Compound, Space group, Case, Theory, Surface electron affinity (EA) [eV]
ScInO3, R-3, "(0001) surface, ending in In over 3 O, from the bulk band edges", DFT (r2SCAN), 2.50
Ag2 Be1 I4, I4̄2m, "(101) slab, 16.7 Å film", hybrid DFT (HSE06), 2.99
β-Al₂TiO₅, -, "(010) slab, outermost layer 2 O, subsurface 2 Al, from the bulk band edges", hybrid DFT (HSE06), 4.33
Ca1 O2 Zn1, Pna2₁, "(100) slab, outermost layer CaO, subsurface Zn, from the bulk band edges", hybrid DFT (HSE06), 1.49